Computed values

crystal	space group	theory	remark	result
Cu4ErZn	F-43m	PET-OMat-S (machine-learned potential)	-	unit cell volume 351.1 Å³; number of formula units Z 4
ordered BeSe0.5S0.5	I-42d	HSE	-	unit cell volume (16 atoms) 249.8 Å³
Cl3InZn	P1	r²SCAN	-	unit cell volume (Z = 2) 283.4 Å³
C4H16B5NO11	P1	SevenNet-0+D3(BJ) (machine-learned potential)	-	unit cell volume 687.1 Å³; number of atoms in the cell 74
ScCu4Ga	F-43m	SCAN+rVV10	-	unit cell volume (24 atoms) 317.3 Å³; volume per atom 13.22 Å³
As4K4NiPd	C2/m	GGA-PBEsol	-	unit cell volume 531.5 Å³; number of formula units Z 2
Mo2NiPtTi8	I4/mmm	HSE03	-	unit cell volume 374.5 Å³; number of atoms in the cell 24
Ga4P3Sb	P-43m	GFN1-xTB (tight binding)	-	unit cell volume 191.4 Å³; number of formula units Z 1
AgNi3Zn4	Cmmm	GGA-PBEsol	-	unit cell volume 198.5 Å³; number of atoms in the cell 16
NH4FeCl3	P1	r2SCAN+U+rVV10	-	unit cell volume 252.0 Å³; number of atoms in the cell 18; volume per atom 14.00 Å³
AuRh3	Pm-3m	DFT-LDA	-	unit cell volume (Z = 1) 56.29 Å³; volume per atom 14.07 Å³
Ca6Li2N3NaTe3	C2/m	GGA-PBEsol	doubtful: it relaxed to a cell whose proportions differ from the given one's by over 8%	unit cell volume 609.6 Å³; number of atoms in the cell 30
ordered CoSBr0.5Cl0.5	Pmm2	r2SCAN+rVV10	-	unit cell volume (6 atoms) 111.7 Å³
NbO8SnZr2	Amm2	GGA-PBEsol	-	unit cell volume 271.3 Å³; number of atoms in the cell 24; volume per atom 11.31 Å³
CaGeSi	R3m	GGA-PBE	-	unit cell volume (hexagonal axes, Z = 3) 211.0 Å³; volume per atom 23.44 Å³
NbNiSi2	P4/nmm	r²SCAN	doubtful	unit cell volume (Z = 2) 109.7 Å³
AuRbS2SeU	Cmcm	r2SCAN+rVV10	-	unit cell volume (Z = 4) 644.6 Å³
In2Mg3	P-3m1	SCAN	-	unit cell volume (Z = 1) 122.9 Å³; volume per atom 24.58 Å³
Ba2In3Pt	Cm	r²SCAN	-	unit cell volume (12 atoms) 368.2 Å³
A15 SbV3	Pm-3n	r²SCAN	-	unit cell volume (8 atoms) 118.0 Å³
AsOY2	Pmmn	r²SCAN	-	unit cell volume (Z = 2) 167.8 Å³
AsAuPb	P3m1	rMS-RPBEl	-	unit cell volume 72.86 Å³; number of formula units Z 1
VZnB	Cmcm	r²SCAN	-	unit cell volume (Z = 4) 129.5 Å³
LuFeCo	Imma	r²SCAN	-	unit cell volume 183.4 Å³; number of formula units Z 4; volume per atom 15.28 Å³
BaSrZrTiO6	Pmmm	revPBE	-	unit cell volume 139.7 Å³; number of formula units Z 1; volume per atom 13.97 Å³
TaPd2	Immm	GGA-PBEsol	-	unit cell volume (6 atoms) 91.59 Å³
Ba2OSe	P4/nmm	GGA-PBEsol	-	unit cell volume 231.7 Å³; number of formula units Z 2; volume per atom 28.96 Å³
Co2MnNi4Pt	P-4m2	PET-OMat-S (machine-learned potential)	-	unit cell volume 93.05 Å³; number of atoms in the cell 8; volume per atom 11.63 Å³
AlMg14Zn	Amm2	GGA-PBE	-	unit cell volume 697.4 Å³; number of formula units Z 2; volume per atom 21.79 Å³
Ga3AlO6	R3	GGA-PBE	-	unit cell volume (hexagonal axes) 292.5 Å³; number of formula units Z 3
O2SnZn	P4/nmm	rev-vdW-DF2	-	unit cell volume (8 atoms) 136.7 Å³
HfZrIr2Sb2	P-4m2	r²SCAN	-	unit cell volume 125.9 Å³; number of formula units Z 1; volume per atom 20.99 Å³